Cs2PtI4Br2 in I4/mmm, #139 | r²SCAN+rVV10 | electron effective mass m*: 0.42 m₀
GaAl4N5 in Immm, #71 | GAM | electron effective mass m*: 0.51 m₀
CuGaBr4 in P-42c, #112 | r²SCAN+rVV10 | electron effective mass m*: 0.43 m₀
TiPb2O6 in P-31m, #162 | DFT (LDA) | electron effective mass m*: 0.25 m₀
NaSrSbCl6 in P312, #149 | DFT-r2SCAN | electron effective mass m*: 1.20 m₀
Mg2ZnSe2Te in Cmc21, #36 | DFT-r2SCAN | electron effective mass m*: 0.18 m₀
Zn2Sb2O7 in C2/m, #12, +2.4% strain applied along the [001] axis | AK13 | electron effective mass m*: 0.38 m₀
As2SO2 in C2, #5, +4.5% biaxial (001) strain at constant perpendicular cell length | r²SCAN+D3(BJ) | electron effective mass m*: 0.91 m₀
CsK3Zn2Se4 in Cm, #8 | DFT-PBEsol | electron effective mass m*: 0.24 m₀
InAl7As5P3 in R3m, #160 | DFT-r2SCAN | electron effective mass m*: 0.33 m₀
BiHgSbS4 in C2/m, #12 | HSE06 with spin-orbit coupling where it matters | electron effective mass m*: 0.41 m₀
K3MnO3 in P21/c | r²SCAN+U | electron effective mass m*: 2.60 m₀